DFT results

With HSE06 hybrid DFT, we obtain for interstitial H in InGeS3 in P-31m a transition level above valence band (+1/-1) of 1.54 eV and a transition level below conduction band (+1/-1) of 0.37 eV.
Calculations on BeCu2SiTeSe3 in P1, No. 1 with PET-MAD-S 1.6 (machine-learned potential) yield a lowest optical phonon at the zone centre (negative if imaginary) of 59.88 cm⁻¹.
With r2SCAN meta-GGA, we obtain for BaSrY4Cu2O10 in Pmc21 a hole mass (along c) of 12 m_e, a hole mass (along a) of 22 m_e and a hole mass (along b) of 48 m_e.
With r2SCAN shifted to the HSE06 gap, we obtain for AgRhSe2 in R-3m, No. 166 a refractive index at long wavelengths of 3.42, an electronic permittivity of 11.7, a refractive index at 589 nm of 4.45, a birefringence at long wavelengths of 0.020, a birefringence at 589 nm of 0.031 and an onset of direct absorption at 1 per μm of 1.69 eV.